First-principles data

According to LDA, orthorhombic OTi2Zr (Cmmm) has a unit cell volume (Z = 2) of 112.2 Å³ and a volume per atom of 14.03 Å³.

According to HSE06, Sr4V4O11 (Pm) has a volume of the unit cell of 235.6 Å³, a number of formula units Z of 1 and a volume per atom of 12.40 Å³.

At the r2SCAN level, B2 MnV shows a unit cell volume of 26.32 Å³ and a number of atoms in the cell of 2.

According to r2SCAN, monoclinic As4Ca3Ir2 (C2/m) has a conventional cell volume of 383.2 Å³ and a number of atoms in the cell of 18.

According to r2SCAN, cubic Cu4GaHf (F-43m) has a cell volume (Z = 4) of 325.5 Å³.

According to PET-OMat-S (machine-learned potential), orthorhombic Cd3PbSe4 (Amm2) has a unit cell volume (Z = 2) of 519.6 Å³.

According to MACE-MPA-0 (machine-learned potential), NaLiCu2O4 (P-1) has a unit-cell volume of 88.64 Å³ and a number of formula units Z of 1.

According to r2SCAN, SbAsN6 (R3) has a volume of the conventional unit cell (hexagonal axes, Z = 3) of 282.6 Å³.

According to PBEsol, Cr4Fe3Ni (P-4m2) has a conventional cell volume (8 atoms) of 84.79 Å³.

At the r²SCAN+U level, orthorhombic CrFFe2Ni3O7 (Imma) shows a unit cell volume (56 atoms) of 588.6 Å³.

According to PBEsol, trigonal Ag3CoCu2 (P3m1) has a unit cell volume of 84.05 Å³, a number of atoms in the cell of 6 and a volume per atom of 14.01 Å³.

According to HSE06, monoclinic AsLa2Pt2Sb (C2/m) has a volume of the conventional unit cell of 571.0 Å³ and a number of formula units Z of 4.

According to PET-OMat-S (machine-learned potential), orthorhombic copper cobalt tin selenide (Fmm2) has a conventional cell volume of 743.0 Å³ and a number of formula units Z of 4.

At the r²SCAN+rVV10 level, hexagonal BMg2N3Zn (P63/mmc) shows a unit-cell volume (14 atoms) of 168.1 Å³ and a volume per atom of 12.01 Å³.

According to rSCAN, tetragonal MgSbZr (P4/nmm) has a cell volume (Z = 2) of 139.2 Å³ and a volume per atom of 23.21 Å³.

At the PBEsol level, tetragonal BaBiCdF (P4/nmm) shows a unit-cell volume of 207.9 Å³ and a number of atoms in the cell of 8.